DFT results

crystal, space group, theory, result
ottemannite Sn2S3, Pnma, LDA, unit-cell volume 442.3 Å³; number of atoms in the cell 20
NbCu6O8, I422, r2SCAN, unit-cell volume (Z = 2) 380.7 Å³
Ga2CuAgO4, P-6m2, r2SCAN, unit-cell volume 91.98 Å³; number of atoms in the cell 8; volume per atom 11.50 Å³
Gd2AsO2, I4/mmm, PBEsol, unit-cell volume (10 atoms) 181.9 Å³
PtNiSi2, Pmc21, rev-vdW-DF2, unit-cell volume 109.3 Å³; number of atoms in the cell 8; volume per atom 13.66 Å³
MgKP, P4/nmm, PBEsol, unit-cell volume (Z = 2) 147.1 Å³
GaAlS2I2, Pc, r²SCAN+D3(BJ), unit-cell volume 355.1 Å³; number of formula units Z 2; volume per atom 29.59 Å³
ScPbIO6, P312, WC, unit-cell volume (9 atoms) 134.6 Å³; volume per atom 14.95 Å³
RhMgB4, Cmmm, r2SCAN, unit-cell volume (Z = 4) 225.4 Å³
HgBaF4, R-3m, r2SCAN, unit-cell volume (hexagonal axes) 304.4 Å³; number of atoms in the cell 18; volume per atom 16.91 Å³
AuCu2S2, I4/mmm, vdW-DF, unit-cell volume (Z = 2) 189.0 Å³
In3AgRh2La3, P-62m, r²SCAN+rVV10, unit-cell volume (Z = 1) 212.2 Å³
CdAu2SiSe2Te2, Fmm2, HSE06, unit-cell volume 896.5 Å³; number of atoms in the cell 32
Ho4LiGe4, Pnma, r2SCAN, unit-cell volume (Z = 4) 791.6 Å³
CdLiPSe4, I-4, BEEF-vdW, unit-cell volume 396.0 Å³; number of formula units Z 2
LaSr, Cmmm, PET-MAD-S 1.6 (machine-learned potential), unit-cell volume 170.3 Å³; number of formula units Z 2
Zr4N3O, Cmmm, r2SCAN, unit-cell volume 193.7 Å³; number of formula units Z 2
PbSiO4, Pmn21, MACE-MPA-0 (machine-learned potential), unit-cell volume (12 atoms) 133.7 Å³; volume per atom 11.15 Å³
ZrCrGe, P-62m, PBEsol, unit-cell volume (9 atoms) 144.4 Å³
NaBaP, P-62m, r²SCAN+rVV10, unit-cell volume (Z = 3) 252.5 Å³
BaGeTeO6, P312, r²SCAN+rVV10, unit-cell volume (9 atoms) 130.8 Å³; volume per atom 14.53 Å³
Sr7Zr8Sn(BO3)16, R-3, r²SCAN0, "unit-cell volume (hexagonal axes, Z = 3) 2902 Å³"
Cd2SeS, P-4m2, Stillinger-Weber (force field), unit-cell volume 104.9 Å³; number of formula units Z 1
TaTi3Hf2N6, Cm, PBEsol, unit-cell volume 246.1 Å³; number of formula units Z 2; volume per atom 10.25 Å³
Zn3RuCa2, R-3m, PET-MAD-S 1.6 (machine-learned potential), unit-cell volume (hexagonal axes) 331.9 Å³; number of atoms in the cell 18; volume per atom 18.44 Å³
HgF, I4/mmm, LDA+SOC, unit-cell volume (8 atoms) 135.8 Å³
NbZr2Ta3N3, Cm, PET-OMat-S (machine-learned potential), unit-cell volume (18 atoms) 256.8 Å³; volume per atom 14.27 Å³
Pb4SSeTe2, Pmmm, PBEsol, unit-cell volume 243.9 Å³; number of formula units Z 1; volume per atom 30.49 Å³
kesterite SnZnCu2S4, -, PBEsol, unit-cell volume (16 atoms) 311.9 Å³
BiCu3PAs2, P-6m2, PET-MAD-S 1.6 (machine-learned potential), unit-cell volume (Z = 1) 170.8 Å³; volume per atom 24.40 Å³
NiAs-type MnSb, -, PBE, unit-cell volume (4 atoms) 80.36 Å³
CsCl-type CsI, Pm-3m, PBE, unit-cell volume (Z = 1) 101.8 Å³